Calculated properties

BaLaCrO4 (I4mm), double counting: following, kelvin: 600 by PBEsol+DMFT at 600 K => DMFT magnetic-ion character of the band-edge states (lesser of the two edge values, 0 if there is no gap or a broad band defines it) 76 %
Al2 Cl4 Li2 S1 Se1 (P1) by r2SCAN+rVV10 => density 2.28 g/cc, signed distance to the hull of all other phases (positive above) 33 meV/atom, cohesive energy E_c 3.87 eV per atom
Al1 Rb1 Si1 (P4/nmm) by r2SCAN => density 2.87 g/cc, signed distance to the hull of all other phases (positive above) -30 meV/atom, cohesive energy E_c 3.12 eV per atom, density of states at the Fermi level 0.16 per eV per atom
Tl-1212 (TlBa2CaCu2O7) by r2SCAN+rVV10 => current spin polarisation (positive for majority spin) 0.0 %, Fermi velocity (RMS average) 4.22 10⁵ m/s, smallest principal value of the plasma frequency tensor 0.61 eV, ρ × λ 39.0 10⁻¹⁶ Ω m², resistivity–mean free path product along the most favorable axis 27.4 10⁻¹⁶ Ω m², ρ_0λ along the worst transport axis 261.5 10⁻¹⁶ Ω m²
NiAs-type cobalt monoantimonide by r2SCAN => theoretical bandgap 0.0 eV
O2 Rb1 Tm1 (R-3m) by PBE => bulk modulus 84 GPa
CALYO (CaYAlO4) (I4mm) by HSE06 => theoretical bandgap 5.1 eV
CuInPI (R3m), (11-20) surface, 14.5 Å film by LDA => surface electron affinity χ 4.3 eV
Tl2SrSnTe4 (I-42m) by r2SCAN+rVV10 => bulk modulus 24 GPa
Ga1 Pt1 Rh1 Si1 U1 (P4/nmm) by r2SCAN => density 11.84 g/cc, signed distance to the hull of all other phases (positive above) 108 meV/atom, cohesive energy E_c 5.65 eV per atom, density of states at the Fermi level 0.60 per eV per atom
Ca1 Se2 Sn1 (P4/mmm) by r2SCAN+rVV10 => density 4.99 g/cc, signed distance to the hull of all other phases (positive above) 24 meV/atom, cohesive energy E_c 4.15 eV per atom, density of states at the Fermi level 0.00 per eV per atom
Ag1 Al1 Cu1 Ir1 (P3m1) by PBEsol => Θ_D (elastic) 341.7 K
Ba3BeSe4 (I-43m) by r2SCAN+rVV10 => density 5.34 g/cc, signed distance to the hull of all other phases (positive above) 200 meV/atom, cohesive energy E_c 4.50 eV per atom
B2 CoAl (Pm-3m), +2.25% uniaxial strain along [110], other dimensions held by PBEsol => DOS within ~0.2 eV of E_F 0.425 states/eV per atom, Drude ħω_p (rms average over x, y and z) 3.967 eV, product of resistivity and electron mean free path, averaged over directions 17.35 10⁻¹⁶ Ω m², strain-induced change in total energy 6.472 meV/atom, σ (uniaxial, tension positive) 7.910 GPa
Pb2 Se2 Te1 Zn1 (I4/mmm) by r2SCAN => density 7.664 g/cc, average distance from each atom to its closest neighbor 2.818 Å, a 4.294 Å, lattice parameter c 17.98 Å, ⟨d_NN⟩ (Zn site, 6-fold coordination) 2.893 Å
potassium sodium hexafluorosilicate (KNaSiF6) (P312) by r2SCAN => density 2.50 g/cc, cohesive energy E_c 4.68 eV per atom